Calculated properties

Formula & Space group & Case & Functional & Remark & Result \\
\hline
Fe-Pt-Ni compound Fe4Pt5Ni4 & P-1 & neutral Ni antisite on the Pt site (Ni(Pt)) (next to 4 Fe and 8 Pt), 26-atom cell, chemical potentials of the pure elements & mBEEF & doubtful: it includes the strain energy of another functional's geometry & energy of formation 0.22 eV \\
Ga2GeO4F2 & Pnma & at 300 K & r2SCAN & - & lattice thermal conductivity along the a axis 13 W m⁻¹ K⁻¹; lattice thermal conductivity κ_l in the b direction 12 W m⁻¹ K⁻¹; lattice thermal conductivity along the c axis 12 W m⁻¹ K⁻¹ \\
CrSbSe3 & Pnma & - & r2SCAN+rVV10 & without LO-TO splitting & highest optical phonon frequency at Γ 280 1/cm \\
Cs5BiO (cesium bismuth oxide) & Immm & - & r2SCAN shifted to the HSE06 gap + spin-orbit coupling & - & n_∞ 2.72; ion-clamped dielectric constant 7.40; refractive index at 589 nm 2.95; birefringence Δn at long wavelengths 0.073; refractive-index anisotropy at 589 nm 0.578; direct optical absorption onset E_onset at 1 μm⁻¹ 0.63 eV \\
C13H15NO4Zn & P-1 & - & r2SCAN+rVV10 & - & nitrogen electric field gradient (V_zz) -6.02 ×10²¹ V/m²; asymmetry parameter of the electric field gradient at N 0.10; magnitude of C_Q(N) 2.98 MHz; frequency of the uppermost N NQR line 2.30 MHz; zinc electric field gradient (V_zz) 5.01 ×10²¹ V/m²; asymmetry parameter of the electric field gradient at Zn 0.76 \\
Ac2SnAt2 & R-3m & - & r2SCAN+rVV10 & - & density of states effective mass for electrons 2.1 m_0; effective conduction band density of states (300 K) 7.5e+19 per cm³; gap to the next-higher conduction band 1.61 eV; hole eff. mass 1.4 m_0; hole density-of-states effective mass 3.7 m_0; effective density of states for holes at T = 300 K 1.8e+20 per cm³ \\
Mn-Pd-Au compound MnPdAu & Cm & - & r2SCAN & - & shear modulus μ 47.7 GPa; elastic modulus (E) 129 GPa; Poisson ratio 0.35; crystallographic density D_x 12.6 g cm⁻³; B 142 GPa; Ranganathan–Ostoja-Starzewski anisotropy index 1.6 \\
MnZr2S4 (manganese zirconium sulfide) & Cm & - & HSE06 & - & theoretical band gap 0.00 eV \\